CH₃CsN₂O (P2₁2₁2₁), CB electrons; r²SCAN with spin–orbit coupling; Seebeck coefficient at 900 K (doping 1e+18 per cm³) -633 μV/K; Seebeck coefficient at 900 K (doping 1e+19 per cm³) -436 μV/K; Seebeck coefficient at 900 K (doping 1e+20 per cm³) -246 μV/K; Seebeck coefficient at 900 K (doping 1e+21 per cm³) -99 μV/K
CoRhAl₂ (P4/mmm); r2SCAN; colour CIELAB (L*) 74; colour CIELAB (a*) 4; colour CIELAB (b*) 2; colour CIELAB (C*) 5